First-principles data

Ti3Mn2In (space group P4/mmm) by r2SCAN => shear modulus 74 GPa, Young's modulus of elasticity 191 GPa
RbTlTi$_{2}$O$_{5}$ (space group C2/m) by r2SCAN => shear modulus 26 GPa, Young's modulus of elasticity 69 GPa
ScW$_{2}$C$_{3}$ (space group P6$_{3}$/mmc) by PBEsol => shear modulus 197 GPa, Young's modulus of elasticity 489 GPa
La3AsS2 (space group Immm) by r2SCAN+rVV10 => shear modulus 45.1 GPa, Young's modulus of elasticity 114 GPa, Poisson's ratio σ 0.27, crystallographic density D$_{x}$ 5.77 g/cm3, incompressibility K 81.2 GPa, elastic anisotropy (universal index) 1.6
Sr4CoTaO8 (space group Cmmm) by r2SCAN => shear modulus 84 GPa, Young's modulus of elasticity 211 GPa
Y$_{2}$FeCrO$_{6}$ (space group P2$_{1}$/c) by r2SCAN+U => shear modulus 97 GPa, Young's modulus of elasticity 251 GPa
BaLaCuO$_{2}$(BO$_{3}$) (space group P4bm) by r2SCAN => shear modulus 60 GPa, Young's modulus of elasticity 154 GPa
Bi$_{2}$MnPd$_{3}$O$_{8}$ (space group P$\bar{1}$) by r2SCAN+U => shear modulus 54.0 GPa, Young's modulus of elasticity 139 GPa, Poisson's ratio σ 0.29, crystallographic density D$_{x}$ 8.65 g/cm3, incompressibility K 106 GPa, elastic anisotropy (universal index) 0.97
MgAg$_{5}$ (space group P$\bar{6}$2m) by r2SCAN => shear modulus 29.0 GPa, Young's modulus of elasticity 78.7 GPa, Poisson's ratio σ 0.36, crystallographic density D$_{x}$ 8.96 g/cm3, incompressibility K 92.8 GPa, elastic anisotropy (universal index) 0.42
C$_{15}$H$_{12}$ClNO$_{2}$ (space group C2) by r2SCAN+rVV10 => shear modulus 4.7 GPa, Young's modulus of elasticity 12.4 GPa, Poisson's ratio σ 0.32, crystallographic density D$_{x}$ 1.46 g/cm3, incompressibility K 10.9 GPa, elastic anisotropy (universal index) 1.5
Zr$_{12}$ZnAl$_{3}$ (space group P4/mmm) by r2SCAN => shear modulus 55.5 GPa, Young's modulus of elasticity 141 GPa, Poisson's ratio σ 0.27, crystallographic density D$_{x}$ 6.18 g/cm3, incompressibility K 101 GPa, elastic anisotropy (universal index) 0.53
ordered Hf$_{0.5}$Zr$_{0.5}$Os (space group Fm$\bar{3}$m) by r2SCAN => shear modulus 119 GPa, Young's modulus of elasticity 305 GPa
Ni12IrZn3 (space group P4/mmm) by r2SCAN => shear modulus 89.3 GPa, Young's modulus of elasticity 234 GPa, Poisson's ratio σ 0.31, crystallographic density D$_{x}$ 10.2 g/cm3, incompressibility K 205 GPa, elastic anisotropy (universal index) 1.3
Sc$_{7}$In$_{3}$ (space group Immm) by r2SCAN => shear modulus 43 GPa, Young's modulus of elasticity 108 GPa
TaFeSi (space group Pnma) by r2SCAN => shear modulus 114 GPa, Young's modulus of elasticity 286 GPa
Zn$_{2}$BeSe$_{3}$ (space group Cmc2$_{1}$) by r2SCAN => shear modulus 36 GPa, Young's modulus of elasticity 93 GPa
MnFe$_{3}$B$_{5}$ (space group Cmcm) by r2SCAN => shear modulus 167 GPa, Young's modulus of elasticity 404 GPa
MgGaAlTe$_{4}$ (space group I$\bar{4}$) by r2SCAN+rVV10 => shear modulus 17 GPa, Young's modulus of elasticity 44 GPa
ordered Mg$_{0.25}$Hg$_{0.25}$Cd$_{0.5}$S (space group I$\bar{4}$2m) by r2SCAN+rVV10 => shear modulus 16 GPa, Young's modulus of elasticity 45 GPa
Cu$_{2}$SiO$_{3}$ (space group P6$_{3}$/m) by r2SCAN => shear modulus 10 GPa, Young's modulus of elasticity 28 GPa
Y$_{4}$Rh$_{3}$PtBiTe$_{3}$ (space group R3m) by r2SCAN+rVV10 => shear modulus 49 GPa, Young's modulus of elasticity 126 GPa
Zn$_{3}$Fe$_{2}$Al$_{4}$O$_{12}$ (space group C2/m) by r2SCAN+U => shear modulus 97.4 GPa, Young's modulus of elasticity 252 GPa, Poisson's ratio σ 0.29, crystallographic density D$_{x}$ 4.87 g/cm3, incompressibility K 201 GPa, elastic anisotropy (universal index) 0.64
Ni14GaSn (space group P4/mmm) by r2SCAN => shear modulus 88.6 GPa, Young's modulus of elasticity 232 GPa, Poisson's ratio σ 0.31, crystallographic density D$_{x}$ 9.34 g/cm3, incompressibility K 202 GPa, elastic anisotropy (universal index) 0.73
La$_{6}$GeAs$_{2}$Te$_{3}$ (space group C2/m) by r2SCAN+rVV10 => shear modulus 36.1 GPa, Young's modulus of elasticity 91.2 GPa, Poisson's ratio σ 0.26, crystallographic density D$_{x}$ 6.26 g/cm3, incompressibility K 63.7 GPa, elastic anisotropy (universal index) 1.6
ordered Ba$_{0.5}$Ca$_{0.5}$Te$_{2}$ (space group P4/nbm) by r2SCAN+rVV10 => shear modulus 21.9 GPa, Young's modulus of elasticity 54.9 GPa, Poisson's ratio σ 0.25, crystallographic density D$_{x}$ 5.50 g/cm3, incompressibility K 36.8 GPa, elastic anisotropy (universal index) 1.1
RbSm$_{2}$CuS$_{4}$ (space group Cmcm) by r2SCAN => shear modulus 32.0 GPa, Young's modulus of elasticity 80.6 GPa, Poisson's ratio σ 0.26, crystallographic density D$_{x}$ 4.89 g/cm3, incompressibility K 55.3 GPa, elastic anisotropy (universal index) 0.29
La$_{2}$Co$_{3}$PtAs$_{4}$ (space group P$\bar{4}$m2) by r2SCAN => shear modulus 66.5 GPa, Young's modulus of elasticity 170 GPa, Poisson's ratio σ 0.28, crystallographic density D$_{x}$ 9.05 g/cm3, incompressibility K 127 GPa, elastic anisotropy (universal index) 0.18
Hf$_{3}$Te$_{4}$ (space group C2/m) by r2SCAN => shear modulus 38 GPa, Young's modulus of elasticity 96 GPa
Li2Ti4N5 (space group C2/m) by r2SCAN => shear modulus 116 GPa, Young's modulus of elasticity 279 GPa
TaVO4 (space group I41md) by r2SCAN+U => shear modulus 105 GPa, Young's modulus of elasticity 274 GPa, Poisson's ratio σ 0.30, crystallographic density D$_{x}$ 7.38 g/cm3, incompressibility K 231 GPa, elastic anisotropy (universal index) 1.4
La$_{5}$ZnSn$_{2}$ (space group I4/mcm) by r2SCAN => shear modulus 16.3 GPa, Young's modulus of elasticity 43.2 GPa, Poisson's ratio σ 0.32, crystallographic density D$_{x}$ 6.57 g/cm3, incompressibility K 38.6 GPa, elastic anisotropy (universal index) 3.7
Ba2Ca3Pt2 (space group C2/m) by r2SCAN => shear modulus 11.2 GPa, Young's modulus of elasticity 28.4 GPa, Poisson's ratio σ 0.27, crystallographic density D$_{x}$ 5.45 g/cm3, incompressibility K 16.4 GPa, elastic anisotropy (universal index) 2.5